{"compound": "Lu5Co4Cu", "space_group": "P4/mmm", "method": "PET-OMat-S (machine-learned potential)", "volume of the unit cell [Å³]": 177.0, "number of formula units Z": 1}
{"compound": "Sn6S5Se", "space_group": "P-3m1, no. 164", "method": "PBEsol", "volume of the unit cell (Z = 1) [Å³]": 288.7}
{"compound": "ordered Hf0.75Ti0.25O2", "space_group": "P-4m2, no. 115", "method": "PET-MAD-S 1.6+D3(BJ) (machine-learned potential)", "unit cell volume (12 atoms) [Å³]": 128.8, "volume per atom [Å³]": 10.73}
{"compound": "cubic perovskite SrSnO3", "method": "PBE", "cell volume (5 atoms) [Å³]": 69.08}
{"compound": "TaAuAl", "space_group": "I4mm, no. 107", "method": "r2SCAN", "conventional cell volume (Z = 2) [Å³]": 98.70}
{"compound": "C2H8ClNOPb", "space_group": "P-1, no. 2", "method": "rVV10", "cell volume [Å³]": 348.9, "number of formula units Z": 2}
{"compound": "2H-SiGe", "method": "LDA", "cell volume V [Å³]": 83.65, "number of formula units Z": 2}
{"compound": "Ir3Zn2", "space_group": "R-3m, no. 166", "method": "PET-OMAD-S (machine-learned potential)", "unit cell volume (hexagonal axes, Z = 3) [Å³]": 206.3, "volume per atom [Å³]": 13.75}
{"compound": "CsPbI2Br", "space_group": "Pnma, no. 62", "method": "PBE", "cell volume V [Å³]": 946.4, "number of formula units Z": 4}
{"compound": "NbMoW4CN5", "space_group": "Pm, no. 6", "method": "MACE-MPA-0 (machine-learned potential)", "unit cell volume (Z = 1) [Å³]": 121.5, "volume per atom [Å³]": 10.12}
{"compound": "Ba2SiTe4", "space_group": "P2_1/m, no. 11", "method": "r2SCAN", "conventional cell volume [Å³]": 535.1, "number of atoms in the cell": 14}
{"compound": "Sc2InAl2N5", "space_group": "C2/m, no. 12", "method": "PET-OMAD-S (machine-learned potential)", "cell volume [Å³]": 206.1, "number of formula units Z": 2}
{"compound": "In7Bi", "space_group": "Fm-3m, no. 225", "method": "r2SCAN", "cell volume [Å³]": 876.2, "number of formula units Z": 4}
{"compound": "CdZnSeS", "space_group": "P3m1", "method": "r2SCAN+rVV10", "unit cell volume [Å³]": 189.4, "number of atoms in the cell": 8, "volume per atom [Å³]": 23.67}
{"compound": "gamma-CuTi-type TiAg", "method": "PET-MAD-S 1.6 (machine-learned potential)", "unit cell volume (4 atoms) [Å³]": 68.92}
{"compound": "FrBaCl3", "space_group": "I4/mcm, no. 140", "method": "r2SCAN+rVV10", "unit cell volume (20 atoms) [Å³]": 793.0}
{"compound": "Sn4SeTe3", "space_group": "P4/mmm, no. 123", "method": "PBE", "unit cell volume [Å³]": 255.9, "number of formula units Z": 1}
{"compound": "CuGa2Si2N5", "space_group": "Pbcn, no. 60", "method": "r2SCAN", "cell volume V (40 atoms) [Å³]": 437.6}
{"compound": "Nb3TiSi2Sn2", "space_group": "P3m1, no. 156", "method": "HSE06", "unit cell volume [Å³]": 149.8, "number of atoms in the cell": 8, "volume per atom [Å³]": 18.72}
{"compound": "LiNiO2", "space_group": "I41/amd", "method": "r2SCAN+U", "unit cell volume (16 atoms) [Å³]": 131.8}
{"compound": "Zr2Ni2Li", "space_group": "P4/mbm, no. 127", "method": "optPBE-vdW", "unit-cell volume (Z = 2) [Å³]": 169.6}
{"compound": "GeSe", "space_group": "Cmc2_1, no. 36", "method": "r2SCAN+rVV10", "unit cell volume [Å³]": 182.6, "number of formula units Z": 4, "volume per atom [Å³]": 22.83}
{"compound": "CuInO2", "space_group": "P4mm, no. 99", "method": "PET-OMat-S (machine-learned potential)", "volume of the unit cell [Å³]": 53.78, "number of atoms in the cell": 4}
{"compound": "TiMoN2", "space_group": "Pmm2, no. 25", "method": "vdW-DF-cx", "unit cell volume (4 atoms) [Å³]": 38.93, "volume per atom [Å³]": 9.732}
{"compound": "Zr5BN4", "space_group": "Cmcm, no. 63", "method": "r2SCAN", "unit cell volume [Å³]": 495.2, "number of formula units Z": 4, "volume per atom [Å³]": 12.38}
{"compound": "rock salt YN", "space_group": "Fm-3m, no. 225", "method": "PBEsol", "unit cell volume [Å³]": 114.5, "number of formula units Z": 4, "volume per atom [Å³]": 14.32}
{"compound": "Cs3BaAsI2", "space_group": "P-6m2", "method": "r2SCAN", "unit cell volume [Å³]": 369.5, "number of atoms in the cell": 7}
{"compound": "OsTcO6", "space_group": "P4/mmm, no. 123", "method": "PBEsol", "cell volume (8 atoms) [Å³]": 103.2}
{"compound": "LaVGe3", "space_group": "P6_3/mmc, no. 194", "method": "PBE", "unit-cell volume (10 atoms) [Å³]": 195.4, "volume per atom [Å³]": 19.54}
{"compound": "PbCdF4", "space_group": "R-3m", "method": "PBE", "unit cell volume (hexagonal axes, Z = 3) [Å³]": 284.2, "volume per atom [Å³]": 15.79}
{"compound": "Li6SrCa2O6", "space_group": "R-3", "method": "r2SCAN", "conventional cell volume (hexagonal axes) [Å³]": 492.7, "number of formula units Z": 3}
{"compound": "face-centered cubic Ag", "method": "r2SCAN", "volume of the unit cell [Å³]": 69.24, "number of atoms in the cell": 4, "volume per atom [Å³]": 17.31}